Simulation summary

- Ba₄SbTe₂Br (I4/mmm, tetragonal): r2SCAN+rVV10 volume of the conventional unit cell (16 atoms) 677.9 Å³, volume per atom 42.37 Å³
- In₃NiLa (I4̄m2, tetragonal): LDA cell volume V (10 atoms) 224.5 Å³
- Ga₄In₃P₄As₃ (R3m, rhombohedral): r2SCAN unit cell volume (hexagonal axes) 993.5 Å³, number of atoms in the cell 42
- Ga₃AsSb₂ (P3m1, trigonal): PET-MAD-S 1.6 (machine-learned potential) unit cell volume 161.2 Å³, number of formula units Z 1, volume per atom 26.86 Å³
- thallium bismuth sulfide (R3̄m, rhombohedral): PBEsol (remark: doubtful: it relaxed to a cell whose proportions differ from the given one's by over 8%) conventional cell volume (hexagonal axes) 313.8 Å³, number of formula units Z 3, volume per atom 26.15 Å³
- SrLa2SnO6 (R3): PBEsol cell volume V (hexagonal axes) 467.8 Å³, number of formula units Z 3
- VSrNO₂ (Ima2, orthorhombic): r2SCAN volume of the unit cell (20 atoms) 235.5 Å³, volume per atom 11.78 Å³
- In₂Ca (P6₃/mmc, hexagonal): PBEsol unit-cell volume (Z = 2) 157.2 Å³
- AlIn₂NP₂ (I4̄m2, tetragonal): HISS cell volume V 238.1 Å³, number of atoms in the cell 12
- gallium vanadate (C2/m, monoclinic): r2SCAN cell volume V (24 atoms) 271.5 Å³, volume per atom 11.31 Å³
- InAg₂Li₄ (C2/m, monoclinic): r2SCAN+rVV10 volume of the unit cell (Z = 2) 237.4 Å³
- CdSn₂CaO₄ (Pm, monoclinic): MACE-MPA-0 (machine-learned potential) cell volume 149.4 Å³, number of formula units Z 1